formula & space group & system & theory & longest distance from Ga to its first shell of neighbours [Å] & strain normal to the (001) plane [%] \\
\hline
orthorhombic Al$_{2}$As$_{6}$Ga$_{5}$InP$_{2}$ & Fmm2, orthorhombic & -3% isotropic strain within the (001) plane & r²SCAN & 2.430 & 2.720 \\